Simulation summary

GFN1-xTB (tight binding) predicts that gallium phosphide (space group No. 187) has a volume of the conventional unit cell of 38.96 Å³ and a number of atoms in the cell of 2.
DFT (r2SCAN) predicts that GaFe9 (space group No. 166) has a unit cell volume (hexagonal axes) of 354.9 Å³ and a number of formula units Z of 3.